Calculated properties

Formula  Theory  Magnetic moment [μB/atom]
rhombohedral V₂O₃  HSE12  0.8